DFT results

We ran MACE-MPA-0 (machine-learned potential) on MoCoNiSi6 in I4mm and found that its volume of the unit cell (Z = 2) is 249.2 Å³.

When Y6GaSb2 in P-62m, #189 is calculated with DFT (PBEsol), the unit cell volume is 240.6 Å³ and the number of formula units Z is 1.